Simulation summary

According to DFT (LDA), Cd2AsCl [P-6m2, No. 187] has a unit-cell volume of 91.04 Å³ and a number of formula units Z of 1.